Ge3Sb2Se3 (Pm-3m, no. 221), start: HSE06
functional: G0W0 from HSE06 with spin-orbit coupling
energy margin of the class assignment at the G0W0 level: 0.74 eV